First-principles data

We ran r2SCAN+rVV10 on the rubidium terbium selenide RbTbSe<sub>2</sub> (R-3m, No. 166) (remark: 4f moments left out) and found that its net magnetic moment is 0.00 μB/formula unit.

We ran HSEsol on rhombohedral BiFeO<sub>3</sub> (remark: not the ground state) and found that its net magnetic moment is 5.00 μB/formula unit.

We ran rev-vdW-DF2 on FMnSe (P3m1, No. 156) and found that its net magnetic moment is 4.00 μB/formula unit.

When YV5Co3 (Pmma) is calculated with r2SCAN (remark: the magnetic order is undecided), the net magnetic moment is 2.27 μB/formula unit.

When MgCd2IrO6 (P21/c) is calculated with HSE06, the net magnetic moment is 0.00 μB/formula unit.

When Ge2Cr2O5 (P-3m1) is calculated with PBE+U (remark: another spin order may be lower), the net magnetic moment is 5.01 μB/formula unit.

We ran r2SCAN on the magnesium hafnium nitride MgHfN<sub>2</sub> (R-3m, No. 166) and found that its net magnetic moment is 0.00 μB/formula unit.

We ran PBE on CsZnSbAs (P4/nmm) and found that its net magnetic moment is 0.00 μB/formula unit.

We ran HSE06 on Cu<sub>2</sub>O<sub>3</sub>Si (P2<sub>1</sub>2<sub>1</sub>2<sub>1</sub>, No. 19) and found that its net magnetic moment is 0.00 μB/formula unit.

When the nickel chromium sulfide Ni<sub>2</sub>CrS<sub>4</sub> (Imma, No. 74) is calculated with r2SCAN, the net magnetic moment is 2.1 μB/formula unit.

When the indium chromium oxide InCrO<sub>2</sub> (R-3m, No. 166) is calculated with r2SCAN (remark: other calculations of this phase find no net moment), the net magnetic moment is 3.0 μB/formula unit.

We ran r2SCAN on TaW (Fd-3m) and found that its net magnetic moment is 0.00 μB/formula unit.

We ran r2SCAN+U on CeCrMnO<sub>6</sub>Sr (Pc, No. 7) and found that its net magnetic moment is 0.00 μB/formula unit.

When intermetallic Fe<sub>2</sub>Co<sub>3</sub>Al (P4/mmm, No. 123) is calculated with PBEsol, the net magnetic moment is 9.67 μB/formula unit.

We ran r2SCAN+D4 on C2F6 (C2/m) and found that its net magnetic moment is 0.00 μB/formula unit.

We ran r2SCAN+rVV10 on Ni2GeSe3 (P-3m1) and found that its net magnetic moment is 0.00 μB/formula unit.